Nb2MnB2 (P4/mbm) by DFT (r2SCAN) → unit cell volume 115.1 Å³, number of formula units Z 2
SnSi4C (Cm) by PET-OMAD-S (machine-learned potential) → unit cell volume 219.8 Å³, number of formula units Z 2
MoNiP₂ (No. 194) by DFT (r2SCAN) → unit cell volume 107.0 Å³, number of atoms in the cell 8, volume per atom 13.38 Å³
CClO₂Si (No. 12) by SevenNet-0 (machine-learned potential) → unit cell volume (20 atoms) 436.3 Å³, volume per atom 21.81 Å³
PaOs2 (P63/mmc) by DFT (r2SCAN) → unit cell volume (24 atoms) 430.3 Å³
V₂W (No. 164) by SevenNet-l3i5 (machine-learned potential) → unit cell volume 42.86 Å³, number of formula units Z 1
Ba2ZnMoO6 (Fm-3m) by DFT (PBEsol) → unit cell volume (Z = 4) 524.6 Å³
GeSi₅ (No. 51) by Tersoff (force field) → unit cell volume 245.2 Å³, number of atoms in the cell 12
BLiNiO₃ (No. 2) by r²SCAN+U → unit cell volume 111.8 Å³, number of formula units Z 2, volume per atom 9.320 Å³
CoP₂RuSc (No. 119) by DFT (PBEsol) → unit cell volume 134.1 Å³, number of atoms in the cell 10
Nb₂TaW₃ (No. 35) by DFT (r2SCAN) → unit cell volume 202.3 Å³, number of atoms in the cell 12
GeMg₂O₈Sn₂ (No. 5) by DFT (r2SCAN) → unit cell volume 305.1 Å³, number of formula units Z 2, volume per atom 11.73 Å³
AgF₆MgNa (No. 149) by SevenNet-l3i5 (machine-learned potential) → unit cell volume 127.0 Å³, number of atoms in the cell 9, volume per atom 14.12 Å³
O₈Pa₃Tl (No. 164) by r²SCAN+rVV10 → unit cell volume (Z = 1) 179.9 Å³
C₄HfTi₂W (No. 12) by SevenNet-0 (machine-learned potential) → unit cell volume (16 atoms) 173.2 Å³
ordered Sr₀.₅Ca₀.₅TiO₃ (No. 44) by PBE+U → unit cell volume 241.4 Å³, number of atoms in the cell 20, volume per atom 12.07 Å³